DFT results

r2SCAN predicts that Y4RuRh intermetallic [I41/amd, No. 141] has an energy above hull of 93 meV/atom, a cohesive energy of 5.12 eV/atom, a states at Fermi level of 0.59 per eV per atom, an unenhanced Sommerfeld coefficient of 8.40 mJ/(mol K²) and a density of 6.00 g/cm³.
r2SCAN gives ZrRhCuSn [F-43m] an energy above hull of 58 meV/atom, a cohesive energy of 5.14 eV/atom, a states at Fermi level of 0.21 per eV per atom, an unenhanced Sommerfeld coefficient of 1.96 mJ/(mol K²), a density of 9.34 g/cm³ and a formation energy with spin-orbit coupling of -0.568 eV/atom.
r²SCAN+rVV10 predicts that YbY2Te3 [P-3m1] has an energy above hull of 11 meV/atom, a cohesive energy of 4.73 eV/atom, a states at Fermi level of 0.45 per eV per atom, an unenhanced Sommerfeld coefficient of 6.30 mJ/(mol K²), a density of 6.96 g/cm³ and a formation energy with spin-orbit coupling of -1.634 eV/atom.
r²SCAN+U predicts that LaMnO3 [P4/mbm] has an energy above hull of 26 meV/atom, a states at Fermi level of 0.10 per eV per atom, an unenhanced Sommerfeld coefficient of 1.20 mJ/(mol K²) and a density of 6.68 g/cm³. Measurements on LaMnO3 (phase not stated) find a density of 6600 kg/m³, or 6.6 g/cm³ (298 K, theoretical density from lattice constants).
r²SCAN+rVV10 gives Ba6PSe2Cl3 [C2/m, No. 12] an energy above hull of 5 meV/atom, a cohesive energy of 4.41 eV/atom, a states at Fermi level of 0.34 per eV per atom, an unenhanced Sommerfeld coefficient of 9.6 mJ/(mol K²) and a density of 4.59 g/cm³.
r2SCAN gives HfNb2Mn3 intermetallic [P4/mmm, No. 123] an energy above hull of 123 meV/atom, a cohesive energy of 4.81 eV/atom, a states at Fermi level of 0.63 per eV per atom, an unenhanced Sommerfeld coefficient of 8.88 mJ/(mol K²), a density of 10.04 g/cm³ and a formation energy with spin-orbit coupling of 0.007 eV/atom.
r2SCAN gives Ni3Pt3Sn2 intermetallic [Pmmm, No. 47] an energy above hull of 53 meV/atom, a cohesive energy of 4.99 eV/atom, a states at Fermi level of 0.33 per eV per atom, an unenhanced Sommerfeld coefficient of 6.24 mJ/(mol K²), a density of 14.23 g/cm³ and a formation energy with spin-orbit coupling of -0.277 eV/atom.
r2SCAN predicts that the manganese palladium antimonide Mn2Pd8Sb [C2/m, No. 12] has an energy above hull of 18 meV/atom, a cohesive energy of 4.19 eV/atom, a states at Fermi level of 0.35 per eV per atom, an unenhanced Sommerfeld coefficient of 9.0 mJ/(mol K²), a density of 10.63 g/cm³ and a formation energy with spin-orbit coupling of -0.389 eV/atom.
r2SCAN gives ZnAuO2 [R-3m] an energy above hull of 95 meV/atom, a cohesive energy of 3.45 eV/atom, a states at Fermi level of 0.65 per eV per atom, an unenhanced Sommerfeld coefficient of 6.16 mJ/(mol K²), a density of 10.07 g/cm³ and a formation energy with spin-orbit coupling of -0.820 eV/atom.
r2SCAN gives the lutetium iron antimonide Lu6FeSb2 [P-62m, No. 189] an energy above hull of 0.0 meV/atom, a cohesive energy of 4.55 eV/atom, a states at Fermi level of 0.56 per eV per atom, an unenhanced Sommerfeld coefficient of 11.88 mJ/(mol K²), a density of 9.94 g/cm³ and a formation energy with spin-orbit coupling of -0.585 eV/atom.
r2SCAN predicts that TaNbIrPd [Pmmm] has an energy above hull of 84 meV/atom, a cohesive energy of 6.86 eV/atom, a states at Fermi level of 0.71 per eV per atom, an unenhanced Sommerfeld coefficient of 6.68 mJ/(mol K²), a density of 14.95 g/cm³ and a formation energy with spin-orbit coupling of -0.460 eV/atom.
r2SCAN gives Sr3Ag4Au2 [C2/m] an energy above hull of 14 meV/atom, a cohesive energy of 3.10 eV/atom, a states at Fermi level of 0.34 per eV per atom, an unenhanced Sommerfeld coefficient of 7.11 mJ/(mol K²), a density of 7.71 g/cm³ and a formation energy with spin-orbit coupling of -0.463 eV/atom.
r2SCAN predicts that Ag4GaAl3 intermetallic [C2/m, No. 12] has an energy above hull of 46 meV/atom, a cohesive energy of 3.13 eV/atom, a states at Fermi level of 0.30 per eV per atom, an unenhanced Sommerfeld coefficient of 5.68 mJ/(mol K²) and a density of 7.29 g/cm³.
r2SCAN gives CaScPt2Ga intermetallic [I-4m2, No. 119] an energy above hull of 69 meV/atom, a cohesive energy of 5.13 eV/atom, a states at Fermi level of 0.48 per eV per atom, an unenhanced Sommerfeld coefficient of 5.60 mJ/(mol K²), a density of 8.94 g/cm³ and a formation energy with spin-orbit coupling of -1.051 eV/atom.
r2SCAN predicts that Mg2IrAg [P4/mmm] has an energy above hull of 0.0 meV/atom, a cohesive energy of 3.66 eV/atom, a states at Fermi level of 0.28 per eV per atom, an unenhanced Sommerfeld coefficient of 2.64 mJ/(mol K²), a density of 8.89 g/cm³ and a formation energy with spin-orbit coupling of -0.296 eV/atom.
r²SCAN+U+rVV10 predicts that the sodium vanadium bromide NaV2Br8 [C2/m, No. 12] has an energy above hull of 109 meV/atom, a states at Fermi level of 0.29 per eV per atom, an unenhanced Sommerfeld coefficient of 7.5 mJ/(mol K²) and a density of 3.53 g/cm³.
r²SCAN+rVV10 predicts that Ba12PtAu5 intermetallic [C2/m, No. 12] has an energy above hull of 19 meV/atom, a cohesive energy of 3.42 eV/atom, a states at Fermi level of 0.79 per eV per atom, an unenhanced Sommerfeld coefficient of 33.3 mJ/(mol K²), a density of 5.51 g/cm³ and a formation energy with spin-orbit coupling of -0.527 eV/atom.
r2SCAN gives NaMo6Se8 [R-3] an energy above hull of 20 meV/atom, a cohesive energy of 4.38 eV/atom, a states at Fermi level of 0.58 per eV per atom, an unenhanced Sommerfeld coefficient of 20.7 mJ/(mol K²) and a density of 6.36 g/cm³.
r2SCAN predicts that Sc8NSe4S3 [R-3m] has an energy above hull of 77 meV/atom, a cohesive energy of 5.44 eV/atom, a states at Fermi level of 0.44 per eV per atom, an unenhanced Sommerfeld coefficient of 16.6 mJ/(mol K²) and a density of 4.48 g/cm³.
r2SCAN gives the cobalt indium oxide Co3In2O8 [C2/m, No. 12] an energy above hull of 7 meV/atom, a cohesive energy of 4.68 eV/atom, a states at Fermi level of 0.25 per eV per atom, an unenhanced Sommerfeld coefficient of 7.5 mJ/(mol K²) and a density of 6.58 g/cm³.
r2SCAN gives the barium palladium antimonide Ba2Pd5Sb [I4mm, No. 107] an energy above hull of 76 meV/atom, a cohesive energy of 4.02 eV/atom, a states at Fermi level of 0.48 per eV per atom, an unenhanced Sommerfeld coefficient of 8.96 mJ/(mol K²), a density of 7.73 g/cm³ and a formation energy with spin-orbit coupling of -0.624 eV/atom.
r2SCAN gives Sr2Zn3AlSn4 intermetallic [P-4m2, No. 115] an energy above hull of 20 meV/atom, a cohesive energy of 2.83 eV/atom, a states at Fermi level of 0.18 per eV per atom, an unenhanced Sommerfeld coefficient of 4.2 mJ/(mol K²), a density of 5.85 g/cm³ and a formation energy with spin-orbit coupling of -0.371 eV/atom.
r2SCAN predicts that Heusler LaAu2In has an energy above hull of 21 meV/atom, a cohesive energy of 4.06 eV/atom, a states at Fermi level of 0.44 per eV per atom, an unenhanced Sommerfeld coefficient of 4.16 mJ/(mol K²), a density of 11.52 g/cm³ and a formation energy with spin-orbit coupling of -0.761 eV/atom.
r2SCAN predicts that Ti6MoAl5 intermetallic [Cmmm, No. 65] has an energy above hull of 66 meV/atom, a cohesive energy of 4.67 eV/atom, a states at Fermi level of 0.79 per eV per atom, an unenhanced Sommerfeld coefficient of 22.4 mJ/(mol K²) and a density of 4.49 g/cm³.
r2SCAN predicts that the titanium niobium nitride Ti4NbN [C2/c, No. 15] has an energy above hull of 60 meV/atom, a cohesive energy of 5.66 eV/atom, a states at Fermi level of 0.74 per eV per atom, an unenhanced Sommerfeld coefficient of 10.44 mJ/(mol K²) and a density of 5.42 g/cm³.
r2SCAN predicts that TiCo2Ni6 intermetallic [C2/m, No. 12] has an energy above hull of 110 meV/atom, a cohesive energy of 4.78 eV/atom, a states at Fermi level of 0.99 per eV per atom, an unenhanced Sommerfeld coefficient of 21.06 mJ/(mol K²) and a density of 8.63 g/cm³.
r2SCAN predicts that the europium palladium hydride Eu2PdH6 [I4/mmm, No. 139] has an energy above hull of 0.0 meV/atom, a cohesive energy of 3.10 eV/atom, a states at Fermi level of 0.53 per eV per atom, an unenhanced Sommerfeld coefficient of 11.25 mJ/(mol K²) and a density of 7.12 g/cm³.
r2SCAN predicts that ScHfAl intermetallic [P63/mmc, No. 194] has an energy above hull of 60 meV/atom, a cohesive energy of 4.96 eV/atom, a states at Fermi level of 0.88 per eV per atom, an unenhanced Sommerfeld coefficient of 6.18 mJ/(mol K²), a density of 6.80 g/cm³ and a formation energy with spin-orbit coupling of -0.302 eV/atom.
r2SCAN predicts that Sc4PdCu2Ag [R-3m] has an energy above hull of 14 meV/atom, a cohesive energy of 4.27 eV/atom, a states at Fermi level of 0.68 per eV per atom, an unenhanced Sommerfeld coefficient of 12.72 mJ/(mol K²) and a density of 6.02 g/cm³.
r2SCAN gives Y2SeS [R3m, No. 160] an energy above hull of 0.0 meV/atom, a cohesive energy of 5.58 eV/atom, a states at Fermi level of 0.12 per eV per atom, an unenhanced Sommerfeld coefficient of 1.12 mJ/(mol K²) and a density of 5.28 g/cm³.
r²SCAN+rVV10 gives RbAgPuTe2S [P21/m, No. 11] an energy above hull of 38 meV/atom, a cohesive energy of 3.80 eV/atom, a states at Fermi level of 0.55 per eV per atom, an unenhanced Sommerfeld coefficient of 7.74 mJ/(mol K²), a density of 6.41 g/cm³ and a formation energy with spin-orbit coupling of -1.174 eV/atom.
r2SCAN gives NbVMo [I4mm] an energy above hull of 51 meV/atom, a cohesive energy of 5.64 eV/atom, a states at Fermi level of 1.00 per eV per atom, an unenhanced Sommerfeld coefficient of 7.08 mJ/(mol K²) and a density of 8.53 g/cm³.